compound  space group  method  remark  result
monoclinic Cu2CdGeTeSe3  Cm, No. 8  r2SCAN + SOC  The undoped crystal's own electrons and holes change the coefficient by 10 μV/K or more up to 10¹⁸ per cm³ at 300 K, up to 10¹⁹ at 600 K and up to 10²⁰ at 900 K, and the second set's often at heavier doping and lower temperature too. Those values, of which some even have their sign reversed, hang on the gap, and on giving electrons and holes the same relaxation time. r2SCAN usually makes a gap too narrow. HSE06 gives these bands a gap of 0.72 eV  thermopower S (undoped, best-conducting direction, 300 K) -170 μV/K; thermopower S (undoped, best-conducting direction, 600 K) -117 μV/K; thermopower S (undoped, best-conducting direction, 900 K) -63 μV/K; intrinsic Seebeck coefficient along the second most conductive axis at 300 K -117 μV/K; intrinsic Seebeck coefficient along the second most conductive axis at 600 K -77 μV/K; intrinsic Seebeck coefficient along the second most conductive axis at 900 K -101 μV/K
tetragonal ordered Mg0.2Hg0.8Se  I-4m2, No. 119  r2SCAN + SOC  The undoped crystal's own electrons and holes change the coefficient by 10 μV/K or more up to 10¹⁹ per cm³ at 300 K, up to 10²⁰ at 600 K and up to 10²⁰ at 900 K, and the second set's often at heavier doping and lower temperature too. Those values, of which some even have their sign reversed, hang on the gap, and on giving electrons and holes the same relaxation time. r2SCAN can close a real gap. HSE06 gives these bands a gap of 0.32 eV  S (undoped, 300 K) -75 μV/K; S (undoped, 600 K) -75 μV/K; S (undoped, 900 K) -73 μV/K
orthorhombic intermetallic Rb2Au3Tl  Pmma, No. 51  r2SCAN + SOC  The undoped crystal's own electrons and holes change the coefficient by 10 μV/K or more up to 10²⁰ per cm³ at 300 K, up to 10²⁰ at 600 K and up to 10²¹ at 900 K, and the second set's often at heavier doping and lower temperature too. Those values, of which some even have their sign reversed, hang on the overlap, and on giving electrons and holes the same relaxation time. r2SCAN can close a real gap. HSE06 gives these bands no gap  Seebeck coefficient along a at zero doping and T = 300 K 21 μV/K; Seebeck coefficient along a at zero doping and T = 600 K 38 μV/K; Seebeck coefficient along a at zero doping and T = 900 K 45 μV/K; Seebeck coefficient S_b of the undoped material at 300 K -24 μV/K; Seebeck coefficient S_b of the undoped material at 600 K -48 μV/K; Seebeck coefficient S_b of the undoped material at 900 K -69 μV/K
monoclinic rhodium monosilicide  P2_1/c, No. 14  HSE06 + SOC  -  S (undoped, third-best conducting axis, 300 K) 35 μV/K; S (undoped, third-best conducting axis, 600 K) 53 μV/K; S (undoped, third-best conducting axis, 900 K) 50 μV/K
tetragonal In2GeTe4  I-4, No. 82  r2SCAN + SOC  The undoped crystal's own electrons and holes change the coefficient by 10 μV/K or more up to 10¹⁸ per cm³ at 600 K and up to 10¹⁹ at 900 K, and the second set's often at heavier doping and lower temperature too. Those values, of which some even have their sign reversed, hang on the gap, and on giving electrons and holes the same relaxation time. r2SCAN usually makes a gap too narrow. HSE06 gives these bands a gap of 0.99 eV  S (undoped, 600 K) -143 μV/K; S (undoped, 900 K) -85 μV/K
LiPrGe  P-62m  r2SCAN + SOC  The undoped crystal's own electrons and holes change the coefficient by 10 μV/K or more up to 10²⁰ per cm³ at 300 K, up to 10²⁰ at 600 K and up to 10²¹ at 900 K, and the second set's often at heavier doping and lower temperature too. Those values, of which some even have their sign reversed, hang on the overlap, and on giving electrons and holes the same relaxation time. r2SCAN can close a real gap. In the DFT code and without spin-orbit coupling, HSE06 gives these bands no gap  Seebeck coefficient along a at zero doping and T = 300 K -18 μV/K; Seebeck coefficient along a at zero doping and T = 600 K -16 μV/K; Seebeck coefficient along a at zero doping and T = 900 K -4 μV/K; thermoelectric power of the undoped crystal parallel to the c axis at 300 K -56 μV/K; thermoelectric power of the undoped crystal parallel to the c axis at 600 K -47 μV/K; thermoelectric power of the undoped crystal parallel to the c axis at 900 K -37 μV/K
rhombohedral HgGa2Se2 (mercury gallium selenide)  R-3m, No. 166  r2SCAN + SOC  -  Seebeck coefficient along a at zero doping and T = 900 K -720 μV/K; thermoelectric power of the undoped crystal parallel to the c axis at 900 K 290 μV/K
spinel tritin tetranitride  -  r2SCAN + SOC  The undoped crystal's own electrons and holes change the coefficient by 10 μV/K or more up to 10¹⁹ per cm³ at 900 K, and the second set's often at heavier doping and lower temperature too. Those values, of which some even have their sign reversed, hang on the gap, and on giving electrons and holes the same relaxation time. r2SCAN usually makes a gap too narrow. HSE06 gives these bands a gap of 1.64 eV  S (undoped, 600 K) -584 μV/K; S (undoped, 900 K) -364 μV/K
rhombohedral Rh3InSnSe2 (rhodium indium tin selenide)  R-3m, No. 166  r2SCAN + SOC  The undoped crystal's own electrons and holes change the coefficient by 10 μV/K or more up to 10²⁰ per cm³ at 300 K, up to 10²¹ at 600 K and up to 10²¹ at 900 K, and the second set's often at heavier doping and lower temperature too. Those values, of which some even have their sign reversed, hang on the overlap, and on giving electrons and holes the same relaxation time. r2SCAN can close a real gap. HSE06 gives these bands no gap  Seebeck coefficient along a at zero doping and T = 300 K -19 μV/K; Seebeck coefficient along a at zero doping and T = 600 K -21 μV/K; Seebeck coefficient along a at zero doping and T = 900 K -15 μV/K; thermoelectric power of the undoped crystal parallel to the c axis at 300 K -14 μV/K; thermoelectric power of the undoped crystal parallel to the c axis at 600 K -7 μV/K; thermoelectric power of the undoped crystal parallel to the c axis at 900 K 5 μV/K
hexagonal terbium(III) hydride  -  r2SCAN + SOC  The undoped crystal's own electrons and holes change the coefficient by 10 μV/K or more up to 10¹⁹ per cm³ at 300 K, up to 10¹⁹ at 600 K and up to 10²⁰ at 900 K, and the second set's often at heavier doping and lower temperature too. Those values hang on the gap, and on giving electrons and holes the same relaxation time. r2SCAN can close a real gap. In the DFT code and without spin-orbit coupling, HSE06 gives these bands a gap of 0.27 eV  Seebeck coefficient along a at zero doping and T = 300 K 4 μV/K; Seebeck coefficient along a at zero doping and T = 600 K 5 μV/K; Seebeck coefficient along a at zero doping and T = 900 K 5 μV/K; thermoelectric power of the undoped crystal parallel to the c axis at 300 K 37 μV/K; thermoelectric power of the undoped crystal parallel to the c axis at 600 K 37 μV/K; thermoelectric power of the undoped crystal parallel to the c axis at 900 K 35 μV/K
monoclinic Cu2CdSnTe3Se  Cm, No. 8  r2SCAN + SOC  The undoped crystal's own electrons and holes change the coefficient by 10 μV/K or more up to 10¹⁹ per cm³ at 300 K, up to 10²⁰ at 600 K and up to 10²⁰ at 900 K, and the second set's often at heavier doping and lower temperature too. Those values, of which some even have their sign reversed, hang on the gap, and on giving electrons and holes the same relaxation time. r2SCAN usually makes a gap too narrow. HSE06 gives these bands a gap of 0.51 eV  S (undoped, 300 K) -58 μV/K; S (undoped, 600 K) -55 μV/K; S (undoped, 900 K) -46 μV/K
tetragonal Ag3InGa2Se6 (silver indium gallium selenide)  I-4, No. 82  HSE06 + SOC  -  S (undoped, 900 K) -550 μV/K
cubic germanium(II) selenide  -  r2SCAN + SOC  The undoped crystal's own electrons and holes change the coefficient by 10 μV/K or more up to 10¹⁸ per cm³ at 300 K, up to 10¹⁹ at 600 K and up to 10¹⁹ at 900 K, and the second set's often at heavier doping and lower temperature too. Those values hang on the gap, and on giving electrons and holes the same relaxation time. r2SCAN usually makes a gap too narrow. HSE06 gives these bands a gap of 0.14 eV  S (undoped, 300 K) 58 μV/K; S (undoped, 600 K) 41 μV/K; S (undoped, 900 K) 28 μV/K
monoclinic intermetallic IrBi2  P2_1/c, No. 14  HSE06 + SOC  -  S (undoped, 300 K) -3 μV/K; S (undoped, 600 K) 13 μV/K; S (undoped, 900 K) -1 μV/K
hexagonal Ba2Zn2Sb2O  P6_3/mmc, No. 194  HSE06 + SOC  -  Seebeck coefficient along a at zero doping and T = 900 K -93 μV/K
tetragonal copper zinc tin sulphide  P-42c, No. 112  HSE06 + SOC  -  S (undoped, 900 K) -384 μV/K